* monoclinic C14H10AgN5O3S2 in P2/c: r2SCAN+rVV10 field gradient Vzz (Ag) -19.9 ×10²¹ V/m², field gradient's asymmetry (Ag) 0.62, field gradient Vzz (S) 17.6 ×10²¹ V/m², field gradient's asymmetry (S) 0.80, quadrupole coupling size (S) 29.6 MHz, highest NQR line (S) 16.3 MHz
* monoclinic KNa2TlCl4 in P2/m: r2SCAN+rVV10 field gradient Vzz (K) -1.44 ×10²¹ V/m², field gradient's asymmetry (K) 0.10, quadrupole coupling size (K) 2.09 MHz, highest NQR line (K) 1.05 MHz, field gradient Vzz (Tl) -4.91 ×10²¹ V/m², field gradient's asymmetry (Tl) 0.30
* monoclinic Zr4NS5 in C2/m: DFT-r2SCAN field gradient Vzz (N) -0.96 ×10²¹ V/m², field gradient's asymmetry (N) 0.36, quadrupole coupling size (N) 0.476 MHz, highest NQR line (N) 0.399 MHz
* tetragonal YCu4P3 in P4/mmm: DFT-r2SCAN field gradient Vzz (Y) -0.29 ×10²¹ V/m², field gradient's asymmetry (Y) 0.00, field gradient Vzz (Cu) 1.72 ×10²¹ V/m², field gradient's asymmetry (Cu) 0.63, quadrupole coupling size (Cu) 9.13 MHz, highest NQR line (Cu) 4.86 MHz
* tetragonal K3O(NO2) in I4cm: DFT-r2SCAN field gradient Vzz (N) -11.0 ×10²¹ V/m², field gradient's asymmetry (N) 0.21, quadrupole coupling size (N) 5.45 MHz, highest NQR line (N) 4.37 MHz
* monoclinic FrBi(CO3)2 in C2/c: DFT-r2SCAN field gradient Vzz (Fr) -11.8 ×10²¹ V/m², field gradient's asymmetry (Fr) 0.16, field gradient Vzz (Bi) 27.9 ×10²¹ V/m², field gradient's asymmetry (Bi) 0.42, quadrupole coupling size (Bi) 285 MHz, highest NQR line (Bi) 46.7 MHz
* rhombohedral Cs2TlCl3 in R-3c: r2SCAN+rVV10 field gradient Vzz (Cl) 3.01 ×10²¹ V/m², field gradient's asymmetry (Cl) 0.31, quadrupole coupling size (Cl) 5.94 MHz, highest NQR line (Cl) 3.02 MHz
* monoclinic C12H7Cl2NO6 in Pc: r2SCAN+rVV10 field gradient Vzz (N) 2.05 ×10²¹ V/m², field gradient's asymmetry (N) 0.88, quadrupole coupling size (N) 1.01 MHz, highest NQR line (N) 0.982 MHz